Sc2RuZn2 [I4/mmm], (101) surface, 9.4 Å film by PBEsol (remark: doubtful) → near-Fermi-level density of states (DOS, window half-width ≈ 0.2 eV) 0.402 states/eV per atom
Hf2TiSe6 (hafnium titanium selenide) [C2/m, monoclinic], +0.5% uniaxial strain along [010] by rev-vdW-DF2 → near-Fermi-level density of states (DOS, window half-width ≈ 0.2 eV) 0.154 states/eV per atom, E_strained − E_unstrained 0.138 meV atom⁻¹, uniaxial tensile stress (negative in compression) 0.501 GPa
CaIn2Bi intermetallic [P4/mmm, tetragonal] by AM05 → near-Fermi-level density of states (DOS, window half-width ≈ 0.2 eV) 0.444 states/eV per atom
AgSbSe [C2/m, monoclinic], on the lattice of AgSbTe by SG4 → near-Fermi-level density of states (DOS, window half-width ≈ 0.2 eV) 0.313 states/eV per atom
β-LiAl [Fd-3m], +1.5% biaxial strain in the (110) plane by BLYP → near-Fermi-level density of states (DOS, window half-width ≈ 0.2 eV) 0.178 states/eV per atom, average Fermi velocity 5.311 10⁵ m/s, E_strained − E_unstrained 2.230 meV atom⁻¹, average in-plane normal stress (+ tensile, − compressive) 1.447 GPa
Zr2O (zirconium oxide) [P-3m1, trigonal], (11-20) surface, 4.9 Å film by MS-PBEl → near-Fermi-level density of states (DOS, window half-width ≈ 0.2 eV) 0.793 states/eV per atom
gold diantimonide (AuSb2) [Pnnm, orthorhombic], on the lattice of PdSb2 by HSE06 → near-Fermi-level density of states (DOS, window half-width ≈ 0.2 eV) 0.384 states/eV per atom
InHgBi2P2 (indium mercury bismuth phosphide) [Pm, monoclinic], on the lattice of InHgBi2As2 by HSE06 → near-Fermi-level density of states (DOS, window half-width ≈ 0.2 eV) 0.358 states/eV per atom
W6PtAg [Pm-3], on the lattice of Nb6PtAg by r2SCAN+rVV10 → near-Fermi-level density of states (DOS, window half-width ≈ 0.2 eV) 0.938 states/eV per atom
TiMo8 intermetallic [I4/mmm, tetragonal] by LDA → near-Fermi-level density of states (DOS, window half-width ≈ 0.2 eV) 0.546 states/eV per atom
PtSn4 [Ccce], +1.5% shear strain between [010] and [001] by r2SCAN → near-Fermi-level density of states (DOS, window half-width ≈ 0.2 eV) 0.283 states/eV per atom, E_strained − E_unstrained 0.493 meV atom⁻¹, τ 0.390 GPa
VWCN [Amm2], on the lattice of NbWCN by PBEsol → near-Fermi-level density of states (DOS, window half-width ≈ 0.2 eV) 0.159 states/eV per atom
Pt2S2SeTe [Pm, monoclinic] by r2SCAN+D3(BJ) → near-Fermi-level density of states (DOS, window half-width ≈ 0.2 eV) 0.175 states/eV per atom
Ir3Si2 (iridium silicide) [P-3m1, trigonal] by vdW-DF3-opt1 → near-Fermi-level density of states (DOS, window half-width ≈ 0.2 eV) 0.208 states/eV per atom
Mo2Sn3Sb (molybdenum tin antimonide) [Fmm2, orthorhombic] by rSCAN → near-Fermi-level density of states (DOS, window half-width ≈ 0.2 eV) 0.464 states/eV per atom
Ti2Ni intermetallic [I4/mmm, tetragonal] by MVS → near-Fermi-level density of states (DOS, window half-width ≈ 0.2 eV) 0.711 states/eV per atom, average Fermi velocity 3.642 10⁵ m/s